Calculated properties

At the r2SCAN level, BiPd₂Rh₂La₂SbAs₂ (P4mm) (SL with (m, n) = (1, 1)) shows an average DOS within approximately ±0.4 eV of the Fermi level of 0.415 states/eV per atom.

At the r2SCAN level, silver metaantimonate (C2/m) shows a formation energy relative to the convex hull of 10 meV per atom, a cohesion energy of 3.93 eV/atom, a D_calc of 6.52 g/cm^3 and a formation energy with SOC of -1.131 eV/atom.

At the r²SCAN+rVV10 level, the Sc₂O₃(110)–V(110) interface (remark: this method failed a lab check: a work of adhesion's change between two substrates) shows a separation work of 2.00 J/m^2, an interfacial work of adhesion (bounded above by 2γ of the metal) of 2.00 J/m^2 and a contact angle of 108 °.

According to HSE06, a B–As defect pair (B_Si–As_Si) in 4H-carborundum has a net magnetic moment of the defect with charge 0 of 0 Bohr magnetons.

According to r2SCAN, Ca₃K₂Si₃O₁₀ (C2/c) has a C11 of 194 GPa, a C12 of 58.7 GPa, a C13 of 49.0 GPa, a C22 of 130 GPa, a C23 of 40.1 GPa and a C33 of 154 GPa.

According to DD-RSH-CAM, a vacant O site (Va_O) in orthorhombic strontium zirconium oxide (Pnma) (Wyckoff 4c, x = 0.48, y = 0.25, z = 0.57) (remark: further charges may be stable) has an emission bandwidth at room temperature for hole capture by a center of charge +1 of 0.65 eV.

At the r²SCAN+rVV10 level, Fm-3m Pt(111) on P42/mnm SnO2(101) shows a smallest cross-interface atomic separation of 2.02 Å and an interface dipole (ID) of -0.577 eV.

At the r²SCAN+rVV10 with HSE06 band edges level, a substitutional N impurity at the Te site (N_Te) in MgCu₂SiTe₃S (Cm) (4b (0.13, 0.24, 0.74)) (remark: further charges may be stable) shows an unpaired electron number in the q = 0 state of 1 and an unpaired electron number in the q = -1 state of 0.00.

At the PBEsol level, manganese tetraboride (Pnnm) shows a largest phonon-limited transport spin polarisation along any direction of 0.00 %, a magnitude of the mean spin polarization P of the phonon-limited conductivity of 0.00 % and a phonon-limited resistivity along the most conductive direction at room temperature of 21.48 μΩ-cm.

According to r²SCAN with HSE06 band edges, FeGe deposited on In₂AsP(001) (remark: this method failed a lab check: a barrier's change between two contacts on one III–V crystal; this method failed a lab check: a barrier's change between two nitrides or other such compounds on Si or Ge) has a Φ_Bn of 0.13 eV and a Φ_Bp of 0.62 eV.

According to r2SCAN, Ni4PdAu (F-43m) has a shear elastic modulus of 74.9 GPa, a Young's modulus E of 199 GPa, a transverse contraction ratio of 0.33, a D_calc of 12 g/cm^3, a bulk modulus (K) of 195 GPa and an A^U of 0.18.

According to sX-LDA, Sc₂AgCuS₃Te (Cm) (in the CuAgAl₂S₃Te lattice) has a theoretical min. direct gap of 1.321 eV.

According to r²SCAN+rVV10, amorphous In₀.₅₇Ga₀.₃₃Si₀.₁Ox (remark: a learned potential made the glass) has an optical dielectric constant of 3.92 and an ε_s of 13.8.

At the r2SCAN level, SrPd3Ga2 (P6/mmm) shows an imaginary part of the interband dielectric function at 0.5 eV of 42, an imaginary part of the interband dielectric function at 0.75 eV of 30, an imaginary part of the interband dielectric function at 1 eV of 29, an imaginary part of the interband dielectric function at 1.25 eV of 31, an imaginary part of the interband dielectric function at 1.5 eV of 25 and an imaginary part of the interband dielectric function at 2 eV of 15.

At the SevenNet-l3i5 (machine-learned potential) level, Na₂K₄AsSb (P6̄m2) shows an arithmetic mean of the Voigt and Reuss shear moduli of 7.71 GPa, a Hill Young's modulus E_H of 19.70 GPa, a C11 of 28.03 GPa, a C12 of 13.41 GPa, a C13 of 8.04 GPa and a C33 of 20.63 GPa.

According to r²SCAN+U, W₂Fe₃Sr₅O₁₅ (I4/m) has an electric field gradient (EFG) V_zz at tungsten nuclei of 1.31 ×10²¹ V/m² and a W-site field-gradient asymmetry parameter of 0.29.

According to r2SCAN, Al₇Ag₂Ca₃ (R3̄m) has a resistivity at room temperature with current parallel to a of 14 μΩ-cm and a resistivity ρ_c at room temperature of 30 μΩ-cm.

According to r2SCAN, FeRhAl2 (P4/mmm) has a ΔE_f of -0.67 eV/atom.

According to vdW-DF, Ge6SnSe8 (R-3) has a m_h* (harmonic average over directions) of 0.974 mₑ.

According to r²SCAN+rVV10 shifted to the HSE06 gap, C₈H₇NO₂ (P2₁) has a photon energy hν at the 1 per micron onset of direct absorption of 3.57 eV, a theoretical E_onset − E_g of 0.06 eV, a photon energy hν at the 10 per micron onset of direct absorption of 3.57 eV, a direct absorption coefficient at 589 nm of 0.00 per μm and an ideal solar cell efficiency for a 0.5 μm thick absorber with direct absorption only of 1.0 %.

According to r2SCAN, the (201̄) surface plane of InRb₂Ge₄As₇ (Cm) (remark: perhaps lowered by a distortion) has a surface energy of 0.33 J/m^2.

At the r2SCAN level, La2FeCoSi2 (P-4m2) shows a magnetisation μ_0M of 0.027 T and a spin polarization at E_F of -45 %.

According to r²SCAN+U, YNiO₄B (P1) has a maximum magnetic moment on an individual atom of 1.66 Bohr magnetons, a magnetisation μ_0M of 0.00 T and a magnetic energy difference ΔE = E_other − E_FM (lowest-energy other order) of -78 meV per magnetic atom.

At the r2SCAN level, Sc6PtSn2 (P-62m) shows a magnetisation μ_0M of 0.20 T and a spin polarization at E_F of 59 %.

According to r2SCAN, AlIn₃Pd₁₂ (P4/mmm) has a real part of the dielectric constant at a wavelength of 633 nm of -9.9 and an imaginary part of the relative permittivity at 633 nm of 32.

According to optB88-vdW, Sr3AuN (Pm-3m) has a wavenumber of the lowest-lying optical phonon at the Brillouin zone centre (negative if imaginary) of 40.61 1/cm.

According to LC-ωPBE, BaBPO5 (P3221) has a theoretical min. direct gap of 13.24 eV and a median of the optical transition energies of 21.16 eV.

According to r2SCAN, Pd₂Co₂Zr₅ (Cmce) has a volume per atom of 18.4 Å³/atom.

At the r²SCAN+rVV10 level, half-Heusler BiPdCe (T = 600 K) shows a frequency at 50% cumulative lattice thermal conductivity of 48 1/cm and a frequency at 90% cumulative lattice thermal conductivity of 88 1/cm.

According to PBE0, Ge on Al's site next to interstitial N in wurtzite AlN (P63mc) has a binding energy (> 0 is attractive) for (Ge_Al–Nᵢ)²⁺ formed from Ge_Al⁺ + Nᵢ⁺ of -0.86 eV, a binding energy (> 0 is attractive) for (Ge_Al–Nᵢ)⁺ formed from Ge_Al⁺ + Nᵢ⁰ of 0.02 eV, a binding energy (> 0 is attractive) for (Ge_Al–Nᵢ)⁰ formed from Ge_Al⁺ + Nᵢ⁻ of 0.82 eV and a binding energy (> 0 is attractive) for (Ge_Al–Nᵢ)²⁻ formed from Ge_Al⁻ + Nᵢ⁻ of 1.30 eV.

At the r2SCAN level, Cd₃Na₅F₁₂ (P6̄2m) shows a net spin moment of 0.05 μB per atom.

According to CHGNet 0.3.0 (machine-learned potential), Ir₃Ru₂NiSc₆ (C2/m) (uniaxial [010] strain of +3%, laterally clamped) (remark: without LO-TO splitting) has a highest optical phonon frequency at Γ of 197 1/cm.